DFT results

Crystal & Space group & Functional & Result \\
\hline
CsNaPaS₃ & P2₁/m & r2SCAN+rVV10 & formation energy -1.68 eV/atom \\
PtCu₄ & I4/m & r²SCAN & interband ε2 (0.5 eV) 63; interband ε2 (0.75 eV) 37; interband ε2 (1 eV) 20; interband ε2 (1.25 eV) 18; interband ε2 (1.5 eV) 17; interband ε2 (2 eV) 15 \\
RbNaOsO₄ & I4̄ & PBEsol & formation energy -1.35 eV/atom \\
C19H20Ru & P-1 & r2SCAN+rVV10 & volume 8.4 Å³/atom \\